Simulation summary

* ε-InSe in P-6m2, hole-type charge carriers: HSE06 + SOC Seebeck coefficient at 300 K (doping 1e+18 per cm³) 419 μV/K, Seebeck coefficient at 300 K (doping 1e+19 per cm³) 228 μV/K, Seebeck coefficient at 300 K (doping 1e+20 per cm³) 78 μV/K
* Ag2MgGeO4 in I-4, holes: HSE06 + SOC Seebeck coefficient at 300 K (doping 1e+18 per cm³) 761 μV/K, Seebeck coefficient at 300 K (doping 1e+19 per cm³) 563 μV/K, Seebeck coefficient at 300 K (doping 1e+20 per cm³) 365 μV/K, Seebeck coefficient at 300 K (doping 1e+21 per cm³) 172 μV/K
* Al4SiC4 in P63mc, holes: r2SCAN + SOC Seebeck coefficient at 300 K (doping 1e+18 per cm³) 689 μV/K, Seebeck coefficient at 300 K (doping 1e+19 per cm³) 491 μV/K, Seebeck coefficient at 300 K (doping 1e+20 per cm³) 292 μV/K, Seebeck coefficient at 300 K (doping 1e+21 per cm³) 93 μV/K
* orthorhombic BaIn2Se2S2 in Cccm, hole-type charge carriers: HSE06 + SOC Seebeck coefficient at 300 K (doping 1e+18 per cm³) 503 μV/K, Seebeck coefficient at 300 K (doping 1e+19 per cm³) 309 μV/K, Seebeck coefficient at 300 K (doping 1e+20 per cm³) 143 μV/K, Seebeck coefficient at 300 K (doping 1e+21 per cm³) 59 μV/K
* trigonal lanthanum magnesium gold phosphide (LaMgAuP2) in P3m1, hole-type charge carriers: r2SCAN + SOC (remark: The undoped crystal's own electrons and holes change the coefficient by 10 μV/K or more up to 10¹⁸ per cm³ at 600 K and up to 10¹⁹ at 900 K, and the second set's often at heavier doping and lower temperature too. Those values hang on the gap, and on giving electrons and holes the same relaxation time. r2SCAN usually makes a gap too narrow. HSE06 gives these bands a gap of 0.81 eV) Seebeck coefficient at 300 K (doping 1e+18 per cm³) 431 μV/K, Seebeck coefficient at 300 K (doping 1e+19 per cm³) 244 μV/K, Seebeck coefficient at 300 K (doping 1e+20 per cm³) 102 μV/K, Seebeck coefficient at 300 K (doping 1e+21 per cm³) 26 μV/K
* orthorhombic Ba2OI2 in Ibam, hole-type charge carriers: r2SCAN + SOC Seebeck coefficient at 300 K (doping 1e+18 per cm³) 549 μV/K, Seebeck coefficient at 300 K (doping 1e+19 per cm³) 355 μV/K, Seebeck coefficient at 300 K (doping 1e+20 per cm³) 186 μV/K, Seebeck coefficient at 300 K (doping 1e+21 per cm³) 81 μV/K
* monoclinic HfSn(PO4)2 in C2/m, hole-type charge carriers: r2SCAN + SOC Seebeck coefficient at 300 K (doping 1e+18 per cm³) 628 μV/K, Seebeck coefficient at 300 K (doping 1e+19 per cm³) 431 μV/K, Seebeck coefficient at 300 K (doping 1e+20 per cm³) 241 μV/K, Seebeck coefficient at 300 K (doping 1e+21 per cm³) 95 μV/K
* AgHg2BSe4 in I-4, electrons: r2SCAN + SOC (remark: The undoped crystal's own electrons and holes change the coefficient by 10 μV/K or more up to 10¹⁸ per cm³ at 600 K and up to 10¹⁹ at 900 K, and the second set's often at heavier doping and lower temperature too. Those values hang on the gap, and on giving electrons and holes the same relaxation time. r2SCAN usually makes a gap too narrow. HSE06 gives these bands a gap of 0.59 eV) Seebeck coefficient at 300 K (doping 1e+18 per cm³) -111 μV/K, Seebeck coefficient at 300 K (doping 1e+19 per cm³) -46 μV/K
* Ca3Ta2O8 in C2/c, holes: HSE06 + SOC Seebeck coefficient at 300 K (doping 1e+18 per cm³) 730 μV/K, Seebeck coefficient at 300 K (doping 1e+19 per cm³) 531 μV/K, Seebeck coefficient at 300 K (doping 1e+20 per cm³) 332 μV/K, Seebeck coefficient at 300 K (doping 1e+21 per cm³) 127 μV/K
* monoclinic SbO(AsO4) in C2/c, conduction electrons: HSE06 + SOC Seebeck coefficient at 300 K (doping 1e+18 per cm³) -384 μV/K, Seebeck coefficient at 300 K (doping 1e+19 per cm³) -196 μV/K, Seebeck coefficient at 300 K (doping 1e+20 per cm³) -60 μV/K
* hexagonal titanium aluminum carbide (Ti3AlC2) in P63/mmc, hole-type charge carriers: HSE06 + SOC Seebeck coefficient at 300 K (doping 1e+18 per cm³) 8 μV/K, Seebeck coefficient at 300 K (doping 1e+19 per cm³) 8 μV/K, Seebeck coefficient at 300 K (doping 1e+21 per cm³) 10 μV/K
* orthorhombic indium aluminum nitride (In2AlN3) in Cmc21, conduction electrons: HSE06 + SOC Seebeck coefficient at 300 K (doping 1e+18 per cm³) -276 μV/K, Seebeck coefficient at 300 K (doping 1e+19 per cm³) -109 μV/K, Seebeck coefficient at 300 K (doping 1e+20 per cm³) -29 μV/K
* rhombohedral KPF6 in R-3, hole-type charge carriers: HSE06 + SOC (remark: The holes are so heavy that they may hop rather than move in bands, which the calculation assumes) Seebeck coefficient at 300 K (doping 1e+18 per cm³) 747 μV/K, Seebeck coefficient at 300 K (doping 1e+19 per cm³) 548 μV/K, Seebeck coefficient at 300 K (doping 1e+20 per cm³) 352 μV/K, Seebeck coefficient at 300 K (doping 1e+21 per cm³) 166 μV/K
* monoclinic tantalum tungsten oxide (Ta12WO33) in C2, conduction electrons: r2SCAN + SOC Seebeck coefficient at 300 K (doping 1e+18 per cm³) -483 μV/K, Seebeck coefficient at 300 K (doping 1e+19 per cm³) -288 μV/K, Seebeck coefficient at 300 K (doping 1e+20 per cm³) -115 μV/K, Seebeck coefficient at 300 K (doping 1e+21 per cm³) -23 μV/K
* monoclinic RhTeCl in C2/m, hole-type charge carriers: r2SCAN + SOC (remark: The undoped crystal's own electrons and holes change the coefficient by 10 μV/K or more up to 10¹⁸ per cm³ at 600 K and up to 10¹⁹ at 900 K, and the second set's often at heavier doping and lower temperature too. Those values, of which some even have their sign reversed, hang on the gap, and on giving electrons and holes the same relaxation time. r2SCAN usually makes a gap too narrow. HSE06 gives these bands a gap of 1.63 eV) Seebeck coefficient at 300 K (doping 1e+18 per cm³) 623 μV/K, Seebeck coefficient at 300 K (doping 1e+19 per cm³) 426 μV/K, Seebeck coefficient at 300 K (doping 1e+20 per cm³) 235 μV/K, Seebeck coefficient at 300 K (doping 1e+21 per cm³) 88 μV/K
* hexagonal ordered Ba1.5Sr1.5SbN in P63/mmc, conduction electrons: r2SCAN + SOC (remark: The undoped crystal's own electrons and holes change the coefficient by 10 μV/K or more up to 10¹⁸ per cm³ at 900 K, and the second set's often at heavier doping and lower temperature too. Those values hang on the gap, and on giving electrons and holes the same relaxation time. r2SCAN usually makes a gap too narrow. HSE06 gives these bands a gap of 1.25 eV) Seebeck coefficient at 300 K (doping 1e+18 per cm³) -464 μV/K, Seebeck coefficient at 300 K (doping 1e+19 per cm³) -271 μV/K, Seebeck coefficient at 300 K (doping 1e+20 per cm³) -117 μV/K, Seebeck coefficient at 300 K (doping 1e+21 per cm³) -36 μV/K
* tetragonal YBi2O4Cl in P4/mmm, conduction electrons: HSE06 + SOC Seebeck coefficient at 300 K (doping 1e+18 per cm³) -347 μV/K, Seebeck coefficient at 300 K (doping 1e+19 per cm³) -164 μV/K, Seebeck coefficient at 300 K (doping 1e+20 per cm³) -47 μV/K
* Tm(OH)2Cl in P21/m, electrons: HSE06 Seebeck coefficient at 300 K (doping 1e+18 per cm³) -490 μV/K, Seebeck coefficient at 300 K (doping 1e+19 per cm³) -295 μV/K, Seebeck coefficient at 300 K (doping 1e+20 per cm³) -122 μV/K, Seebeck coefficient at 300 K (doping 1e+21 per cm³) -39 μV/K
* Ba2SiP2 in P21/c, electrons: r2SCAN + SOC (remark: The undoped crystal's own electrons and holes change the coefficient by 10 μV/K or more up to 10¹⁸ per cm³ at 600 K and up to 10¹⁹ at 900 K, and the second set's often at heavier doping and lower temperature too. Those values hang on the gap, and on giving electrons and holes the same relaxation time. r2SCAN usually makes a gap too narrow. HSE06 gives these bands a gap of 0.80 eV) Seebeck coefficient at 300 K (doping 1e+18 per cm³) -462 μV/K, Seebeck coefficient at 300 K (doping 1e+19 per cm³) -268 μV/K, Seebeck coefficient at 300 K (doping 1e+20 per cm³) -107 μV/K, Seebeck coefficient at 300 K (doping 1e+21 per cm³) -32 μV/K
* tetragonal ordered Mg0.5Cd0.5GeAs2 in I-4, hole-type charge carriers: r2SCAN + SOC (remark: The undoped crystal's own electrons and holes change the coefficient by 10 μV/K or more up to 10¹⁸ per cm³ at 900 K, and the second set's often at heavier doping and lower temperature too. Those values hang on the gap, and on giving electrons and holes the same relaxation time. r2SCAN usually makes a gap too narrow. HSE06 gives these bands a gap of 1.10 eV) Seebeck coefficient at 300 K (doping 1e+18 per cm³) 383 μV/K, Seebeck coefficient at 300 K (doping 1e+19 per cm³) 217 μV/K, Seebeck coefficient at 300 K (doping 1e+20 per cm³) 114 μV/K, Seebeck coefficient at 300 K (doping 1e+21 per cm³) 44 μV/K
* monoclinic Sr2P2Se6 in P21/c, hole-type charge carriers: r2SCAN + SOC Seebeck coefficient at 300 K (doping 1e+18 per cm³) 610 μV/K, Seebeck coefficient at 300 K (doping 1e+19 per cm³) 414 μV/K, Seebeck coefficient at 300 K (doping 1e+20 per cm³) 234 μV/K, Seebeck coefficient at 300 K (doping 1e+21 per cm³) 88 μV/K
* monoclinic rubidium sodium titanium oxide (RbNaTiO3) in C2/c, hole-type charge carriers: HSE06 + SOC Seebeck coefficient at 300 K (doping 1e+18 per cm³) 734 μV/K, Seebeck coefficient at 300 K (doping 1e+19 per cm³) 536 μV/K, Seebeck coefficient at 300 K (doping 1e+20 per cm³) 341 μV/K, Seebeck coefficient at 300 K (doping 1e+21 per cm³) 164 μV/K
* cubic ordered Mg0.75Zn0.25Se in P-43m, hole-type charge carriers: HSE06 + SOC Seebeck coefficient at 300 K (doping 1e+18 per cm³) 569 μV/K, Seebeck coefficient at 300 K (doping 1e+19 per cm³) 372 μV/K, Seebeck coefficient at 300 K (doping 1e+20 per cm³) 187 μV/K, Seebeck coefficient at 300 K (doping 1e+21 per cm³) 64 μV/K
* orthorhombic K(NH3)2NH2 in C2221, conduction electrons: r2SCAN + SOC Seebeck coefficient at 300 K (doping 1e+18 per cm³) -398 μV/K, Seebeck coefficient at 300 K (doping 1e+19 per cm³) -208 μV/K, Seebeck coefficient at 300 K (doping 1e+20 per cm³) -66 μV/K
* orthorhombic barium strontium oxide (Ba3Sr4O7) in Immm, conduction electrons: r2SCAN + SOC Seebeck coefficient at 300 K (doping 1e+18 per cm³) -520 μV/K, Seebeck coefficient at 300 K (doping 1e+19 per cm³) -323 μV/K, Seebeck coefficient at 300 K (doping 1e+20 per cm³) -136 μV/K, Seebeck coefficient at 300 K (doping 1e+21 per cm³) -37 μV/K
* 2H delafossite CuGaO2, hole-type charge carriers: HSE06 + SOC Seebeck coefficient at 300 K (doping 1e+18 per cm³) 817 μV/K, Seebeck coefficient at 300 K (doping 1e+19 per cm³) 619 μV/K, Seebeck coefficient at 300 K (doping 1e+20 per cm³) 420 μV/K, Seebeck coefficient at 300 K (doping 1e+21 per cm³) 220 μV/K
* Ba3Si6O9N4 in P3, holes: r2SCAN + SOC (remark: The holes are so heavy that they may hop rather than move in bands, which the calculation assumes) Seebeck coefficient at 300 K (doping 1e+18 per cm³) 753 μV/K, Seebeck coefficient at 300 K (doping 1e+19 per cm³) 555 μV/K, Seebeck coefficient at 300 K (doping 1e+20 per cm³) 356 μV/K, Seebeck coefficient at 300 K (doping 1e+21 per cm³) 154 μV/K
* ZnSiO3 ilmenite, hole-type charge carriers: HSE06 + SOC Seebeck coefficient at 300 K (doping 1e+18 per cm³) 749 μV/K, Seebeck coefficient at 300 K (doping 1e+19 per cm³) 551 μV/K, Seebeck coefficient at 300 K (doping 1e+20 per cm³) 354 μV/K, Seebeck coefficient at 300 K (doping 1e+21 per cm³) 174 μV/K
* trigonal magnesium tin fluoride (Mg2SnF6) in P-31m, conduction electrons: r2SCAN + SOC Seebeck coefficient at 300 K (doping 1e+18 per cm³) -525 μV/K, Seebeck coefficient at 300 K (doping 1e+19 per cm³) -335 μV/K, Seebeck coefficient at 300 K (doping 1e+20 per cm³) -187 μV/K, Seebeck coefficient at 300 K (doping 1e+21 per cm³) -74 μV/K
* Ge3As2P in C2/m, holes: r2SCAN + SOC (remark: The undoped crystal's own electrons and holes change the coefficient by 10 μV/K or more up to 10¹⁸ per cm³ at 600 K and up to 10¹⁹ at 900 K, and the second set's often at heavier doping and lower temperature too. Those values hang on the gap, and on giving electrons and holes the same relaxation time. r2SCAN usually makes a gap too narrow. HSE06 gives these bands a gap of 0.98 eV) Seebeck coefficient at 300 K (doping 1e+18 per cm³) 456 μV/K, Seebeck coefficient at 300 K (doping 1e+19 per cm³) 263 μV/K, Seebeck coefficient at 300 K (doping 1e+20 per cm³) 101 μV/K, Seebeck coefficient at 300 K (doping 1e+21 per cm³) 15 μV/K
* tetragonal sodium zinc arsenide (NaZnAs) in P4/nmm, conduction electrons: r2SCAN + SOC (remark: The undoped crystal's own electrons and holes change the coefficient by 10 μV/K or more up to 10¹⁸ per cm³ at 900 K, and the second set's often at heavier doping and lower temperature too. Those values hang on the gap, and on giving electrons and holes the same relaxation time. r2SCAN usually makes a gap too narrow) Seebeck coefficient at 300 K (doping 1e+18 per cm³) -413 μV/K, Seebeck coefficient at 300 K (doping 1e+19 per cm³) -224 μV/K, Seebeck coefficient at 300 K (doping 1e+20 per cm³) -72 μV/K
* orthorhombic cesium tin arsenide (Cs2SnAs2) in Ibam, hole-type charge carriers: HSE06 + SOC Seebeck coefficient at 300 K (doping 1e+18 per cm³) 499 μV/K, Seebeck coefficient at 300 K (doping 1e+19 per cm³) 304 μV/K, Seebeck coefficient at 300 K (doping 1e+20 per cm³) 131 μV/K, Seebeck coefficient at 300 K (doping 1e+21 per cm³) 64 μV/K